Computed values

DFT (r2SCAN) gives CaPd6Sn (space group P-6m2) a plasma energy of 2.94 eV, an rms electron group velocity at E_F of 4.62 ×10⁵ m/s, an interconnect figure of merit ρλ of 28.9 ×10⁻¹⁶ Ω m², a lowest plasma frequency ω_p of 2.68 eV, a ħω_p (max) of 3.38 eV and a best-axis ρλ of 21.9 ×10⁻¹⁶ Ω m².
r2SCAN+rVV10 predicts that tetragonal Fr5CuPoO2 (space group P4/mmm) has a zz component of the Cu electric-field-gradient tensor in its principal axis system of -10.8 ×10²¹ V/m², an electric field gradient asymmetry η at the copper nucleus of 0.00, a Cu quadrupolar coupling magnitude of 57.4 MHz, a highest ν_NQR(Cu) of 28.7 MHz, a zz component of the Po electric-field-gradient tensor in its principal axis system of 0.79 ×10²¹ V/m² and an electric field gradient asymmetry η at the polonium nucleus of 0.00.
r2SCAN+rVV10 predicts that amorphous GeSeS (atomic ratio Ge:Se:S = 30:35:35) (remark: a learned potential made the glass) has a mass density of 3.413 g/cm^3, a Young's modulus of 15.145 GPa, a mean coordination number ⟨r⟩ of 2.603, an average bond distance of 2.300 Å and a ΔE_form of -0.224 eV/atom.
r2SCAN+rVV10 gives amorphous Si95B5 oxynitride with 95% N (remark: a learned potential made the glass; this method failed its lab check; its conductivities tend to be low) a harmonic Allen-Feldman heat conductivity at 300 K of 1.45 W/(m K) and a thermal diffusivity at 300 K of 0.707 mm²/s.
r2SCAN shifted to the HSE06 gap predicts that Ba6Er2Ga4O15 (space group P2/c) (remark: 4f levels left out) has a direct-transition absorption onset at α = 1 × 10⁴ cm⁻¹ of 5.29 eV, a calculated offset of the absorption onset above the band gap of 0.05 eV, a direct-transition absorption onset at α = 10 × 10⁴ cm⁻¹ of 6.34 eV, an α_direct at λ = 589 nm of 0.00 per μm and a photovoltaic efficiency limit of a 0.5 μm film from direct optical transitions of 0.0 %.
DFT (r2SCAN) predicts that tetragonal Pd12PtZn3 (space group P4/mmm) has a small-sphere absorption in water over the 400–700 nm range of 17 μm²/μm³ and a small-sphere absorption in water over the 700–1350 nm range of 3.3 μm²/μm³.
DFT (r2SCAN) predicts that the carbon–calcium complex (C_Al–Ca_Al) in alpha-aluminum oxide (space group R-3c) has a pairing energy for C_Al^2+ + Ca_Al^1+ -> (C_Al-Ca_Al)^3+ (energy cost of separating the pair) of 0.59 eV, a pairing energy for C_Al^1+ + Ca_Al^0 -> (C_Al-Ca_Al)^1+ (energy cost of separating the pair) of 1.08 eV, a pairing energy for C_Al^1+ + Ca_Al^1- -> (C_Al-Ca_Al)^0 (energy cost of separating the pair) of 1.14 eV, a pairing energy for C_Al^0 + Ca_Al^1- -> (C_Al-Ca_Al)^1- (energy cost of separating the pair) of 0.60 eV and a pairing energy for C_Al^1- + Ca_Al^1- -> (C_Al-Ca_Al)^2- (energy cost of separating the pair) of 0.35 eV.
DFT (r2SCAN) gives monoclinic Ge2SnTe3S (space group Cm) an electronic DOS in a window of about ±0.4 eV centered on the Fermi energy of 0.326 states/eV per atom, an isotropic shear modulus μ (Hill approximation) of 11.39 GPa, a VRH Young's modulus of 29.58 GPa, a max. Γ phonon freq. (computed cell) of 240.9 cm⁻¹, a Poisson's ratio (Hill) of 0.298 and a longitudinal sound velocity v_l (polycrystalline) of 2.679 km s⁻¹.